First-principles data

| formula | space group | case | observed | theory | remark | result |
|---|---|---|---|---|---|---|
| t-ZrO2 | - | iron at the zirconium position (FeZr) | - | r2SCAN with HSE06 band edges | further charges may be stable | ZPL energy for hole capture by the -2 charge state 3.83 eV; Franck–Condon relaxation energy on hole trapping by the -2 charge state 0.88 eV; ⟨ħω⟩ (h⁺ capture, initial q = -2) 62 meV; lower bound on the HR factor for hole capture at charge -2 14.3; classical barrier for nonradiative hole capture in charge state -2 2.45 eV; emission peak energy for radiative hole capture in charge state -2 2.95 eV |
| KBeF3 | P212121, orthorhombic | - | - | r2SCAN meta-GGA | - | m_e*[001] 0.60 m₀; electron effective mass along the b axis 0.63 m₀; electron effective mass along a 0.64 m₀ |
| Cs2Ca2InCl7 | I4/mmm, tetragonal | - | - | r2SCAN+rVV10 | - | V/N 32.5 Å3/atom |
| Mo3Se4S2(0001) slab | P3m1, trigonal | Se termination above Mo, Se and S | - | r2SCAN+rVV10 | - | averaged surface energy E_surf 0.20 J m⁻²; cleavage energy 25.0 meV Å⁻²; average of the principal surface stresses (mean of both faces, tension positive) 0.0 N/m |
| PbNiO(BO3) | Pnma, orthorhombic | - | - | r2SCAN+U | - | E_f -1.74 eV/atom |
| V2O5 | Pnma | S on O's site, site 4c at 0.29 0.25 0.88 | - | HSE06 hybrid DFT | further charges may be stable | E(4+/0) - E_VBM 2.32 eV; E_CBM - E(4+/0) 1.24 eV |
| FeF2 | C2/m, monoclinic | - | FeF2 (P42/mnm): Debye temperature = 298 K (powder, bulk sample, from Mössbauer data, Mössbauer spectroscopy) | r2SCAN+U | - | B/G ratio 2.88; longitudinal elastic wave velocity (v_l) 4.37 km s⁻¹; v_t 2.13 km s⁻¹; mean acoustic wave velocity 2.39 km s⁻¹; T_Debye 305 K; κ_L,min 0.88 W/(m·K) |
| CaAg2PdF6 | C2/m, monoclinic | hole-type charge carriers | - | r2SCAN + SOC | The undoped crystal's own electrons and holes change the coefficient by 10 μV/K or more up to 10¹⁸ per cm³ at 900 K, and the second set's often at heavier doping and lower temperature too. Those values hang on the gap, and on giving electrons and holes the same relaxation time. r2SCAN usually makes a gap too narrow. HSE06 gives these bands a gap of 3.35 eV; The holes are so heavy that they may hop rather than move in bands, which the calculation assumes | peak thermoelectric power factor per relaxation time at 300 K 11 ×10¹⁰ W/(m K² s); peak thermoelectric power factor per relaxation time at 600 K 15 ×10¹⁰ W/(m K² s); peak thermoelectric power factor per relaxation time at 900 K 15 ×10¹⁰ W/(m K² s) |
| LuWB4(211) slab | Pbam, orthorhombic | - | - | r2SCAN meta-GGA | - | γ_surf 2.48 J m⁻² |
| AgMg2InSe4 | Cm, monoclinic | magnesium-on-indium antisite (MgIn), in the growth limit that most favours this defect | - | r2SCAN+rVV10 with HSE06 band edges | further charges may be stable | charge-state 0 formation energy (E_F at the VB maximum) 0.44 eV; charge-state -1 formation energy (E_F at the VB maximum) 0.87 eV |
| CdIn2SiN4 | I-42m, tetragonal | under an applied pressure of 5 GPa | - | r2SCAN meta-GGA | - | calculated energy gap 0.88 eV |
| V2CSb | P63/mmc, hexagonal | - | - | r2SCAN meta-GGA | - | worst-axis resistivity scaling figure of merit ρ_0 × λ 21.9 ×10⁻¹⁶ Ω m² |